DFT results

DFT (r2SCAN) predicts that X2-Lu2SiO5 [C2/c] (at 600 K) has a phonon thermal conductivity in the a direction inside one 100 nm grain of 1.7 W/m·K, a b-axis lattice thermal conductivity of a single 100 nm grain of 1.7 W/m·K and a c-axis lattice thermal conductivity of a single 100 nm grain of 1.6 W/m·K.
r2SCAN+rVV10 with HSE06 band edges gives trigonal La2O3(01-11)/hexagonal MoTe2(0001), coincidence cell 2 a VBO (La2O3 relative to MoTe2) of -1.02 eV and a CBO (La2O3 relative to MoTe2) of 3.05 eV.
HSE06 + spin-orbit coupling gives holes in LiScP2O7 [P21] (remark: The holes are so heavy that they may hop rather than move in bands, which the calculation assumes) a maximum S²σ/τ at 300 K of 12 ×10¹⁰ W/(m K² s), a maximum S²σ/τ at 600 K of 12 ×10¹⁰ W/(m K² s) and a maximum S²σ/τ at 900 K of 10 ×10¹⁰ W/(m K² s).
hybrid DFT (HSE06) predicts that V6O7F5 [P1] has a max. abs. magnetic moment per V atom (within atomic spheres) of 1.54 Bohr magnetons.
PBE0 gives IrInS4 [P2/m] (on the lattice of IrAuS4) a calculated smallest direct gap of 2.225 eV.
DFT (r2SCAN) predicts that Pd8CuAg2 [C2/m] has a Pd–Cu nearest-neighbor distance of 2.70 Å, a smallest palladium–palladium separation d_min of 2.70 Å and a smallest silver–silver separation d_min of 2.78 Å.
hybrid DFT (HSE06) gives Na3Ag3Sb2 [R-3m] (-1% uniaxial strain along [0001]) a cell volume per atom of 26.4 Å^3/atom.
DFT (r2SCAN) gives Li2TaO3 [P-1] a cell volume per atom of 9.4 Å^3/atom.
DFT (r2SCAN) predicts that ThB4 [P4/mbm] has a spin polarization P of the electric current (P < 0 for minority spin) of 0.00 %, a minimum plasma frequency over all directions of 4.09 eV, a highest Drude plasma frequency along any direction of 6.14 eV, a ρλ figure of merit of 14.7 10⁻¹⁶ Ω m², a resistivity–mean free path product along the most favorable axis of 9.6 10⁻¹⁶ Ω m² and a product of bulk resistivity and mean free path along the least favourable axis of 19.9 10⁻¹⁶ Ω m².
r2SCAN+U gives Lu2NiO4 [P-1] (remark: the magnetic order is undecided) a magnetic moment per atom of 0.29 μB per atom.
DFT-PBEsol predicts that Li2HfF6 [P-31m] has a heat of formation of -3.49 eV atom⁻¹.
DFT (r2SCAN) gives CaNb2O(P4O13)(P2O7) [C2/m] a Frohlich coupling strength for holes of 8.10 and an average longitudinal optical (LO) phonon energy of 81 meV.
r2SCAN+D3(BJ)-ATM gives the (010) surface of Na2PtS2 [Immm] (16.5 Å film) a calculated E_gap of 0.17 eV.
PET-OMat-S (machine-learned potential) gives Cs2Na3LiBiAs [Pm] (remark: without LO-TO splitting) a highest optical phonon frequency at Γ of 258 cm-1.
DFT (r2SCAN) gives Sr2Pd3Zn2 [C2/m] an interband part of Im ε(ω) at a photon energy of 0.5 eV of 79, an interband part of Im ε(ω) at a photon energy of 0.75 eV of 39, an interband part of Im ε(ω) at a photon energy of 1 eV of 20, an interband part of Im ε(ω) at a photon energy of 1.25 eV of 12, an interband part of Im ε(ω) at a photon energy of 1.5 eV of 9.2 and an interband part of Im ε(ω) at a photon energy of 2 eV of 8.9.
r2SCAN+rVV10 predicts that CH3LiO3 [Pna21] has a H 1s orbital occupancy per atom of 0.5, a DOS-weighted average of E − E_VBM over occupied H 1s states of -5.58 eV, a C 2p orbital occupancy per atom of 2.0, a DOS-weighted average of E − E_VBM over occupied C 2p states of -5.21 eV, an O 2p orbital occupancy per atom of 4.9 and a DOS-weighted average of E − E_VBM over occupied O 2p states of -2.58 eV.
DFT (r2SCAN) predicts that UPS [P4/nmm] has a D(EF) with spin-orbit interaction of 0.60 per eV per atom.
rVV10 gives beta-tetrathiafulvalene (C6H4S4) (at 0.5 GPa) a frequency of the lowest Γ-point optical mode (negative values denote imaginary frequencies) of 27.47 cm-1.
r2SCAN + spin-orbit coupling gives conduction electrons in TaCoSi [Pnma] (remark: The undoped crystal's own electrons and holes change the coefficient by 10 μV/K or more up to 10²¹ per cm³ at 300 K, up to 10²¹ at 600 K and up to 10²¹ at 900 K, and the second set's often at heavier doping and lower temperature too. Those values, of which some even have their sign reversed, hang on the overlap, and on giving electrons and holes the same relaxation time. HSE06 gives these bands no gap) a maximum S²σ/τ at 300 K of 1.1 ×10¹⁰ W/(m K² s), a maximum S²σ/τ at 600 K of 2.3 ×10¹⁰ W/(m K² s) and a maximum S²σ/τ at 900 K of 2.8 ×10¹⁰ W/(m K² s).
DFT (r2SCAN) predicts that La4Mg [R-3m] has an interband part of Im ε(ω) at a photon energy of 0.5 eV of 94, an interband part of Im ε(ω) at a photon energy of 0.75 eV of 64, an interband part of Im ε(ω) at a photon energy of 1 eV of 47, an interband part of Im ε(ω) at a photon energy of 1.25 eV of 38, an interband part of Im ε(ω) at a photon energy of 1.5 eV of 35 and an interband part of Im ε(ω) at a photon energy of 2 eV of 21.
hybrid DFT (HSE06) predicts that the fluorine–hydrogen complex (F_N–H_i) in GaN has a (3+/+) level relative to the valence band maximum of 1.18 eV and a (3+/+) level's depth below the conduction band minimum of 2.02 eV.
DFT (r2SCAN) gives SrNiZn2Ga [Imm2] a position of the reflectivity dip of 430 nm and a dip reflectance of 51 %.
DFT (r2SCAN) predicts that CrTiCN [R3m] (at 7.5 GPa) (remark: without LO-TO splitting) has a highest optical phonon frequency at Γ of 713 cm-1.
r2SCAN+rVV10 predicts that AgAu2F12 [P-1] has a ratio of bulk to shear moduli (K/G) of 2.52, a longitudinal sound velocity vL of 2.52 km s⁻¹, a S-wave velocity VS of 1.28 km s⁻¹, an average sound velocity of 1.44 km s⁻¹, a Debye temperature θD of 180 K and a κph,min of 0.50 W/m·K.
r2SCAN shifted to the HSE06 gap predicts that BaHgZnF6 [P312] has an index of refraction at 589 nm for light polarized perpendicular to the c-axis of 1.54 and a refractive index at 589 nm for light polarized along c of 1.52.
hybrid DFT (HSE06) predicts that KNaTl2O2 [Cm] has a calculated smallest valence-to-conduction band separation at the same k-point of 2.36 eV, a calculated band gap with SOC of 1.68 eV and a calculated min. direct gap (incl. SOC) of 2.32 eV.
DFT (r2SCAN) gives ScIn2 [Cmmm] an interband part of Im ε(ω) at a photon energy of 3 eV of 14 and an interband part of Im ε(ω) at a photon energy of 5 eV of 8.1.
r2SCAN with HSE06 band edges gives substitutional chlorine (Cl_Ge) in Ge (in the growth that favours it most) (remark: further charges may be stable) a defect formation energy ΔHD,q (q = +2, EF = EV) of 3.33 eV and a defect formation energy ΔHD,q (q = +1, EF = EV) of 3.27 eV.
r2SCAN+SOC predicts that LiMgLaPd2 [I-4m2] (+1.6% uniaxial strain along [100]) has a mean density of states in a window of roughly ±0.2 eV centred on EF of 0.460 states/eV per atom, a strain energy of 1.017 meV per atom and a uniaxial stress σ (positive in tension) of 1.010 GPa.
r2SCAN+rVV10 gives monoclinic In2Ge2O7(111) on top of tetragonal PtS(110) a separation work of 1.11 J/m², a closest atomic contact across the interface of 2.06 Å and an interfacial dipole shift of -0.42 eV.
DFT-PBEsol gives a neutral zinc vacancy (V_Zn) (site 2 of 7) in Zn7S5SeTe [R3m] (42-atom cell) a calculated largest energy gap near the Fermi level of 0.812 eV and a calculated HOMO-LUMO gap of 0.000 eV.
DFT (r2SCAN) predicts that ScHfCoIr [F-43m] has a magnetic moment per atom of 0.26 μB per atom.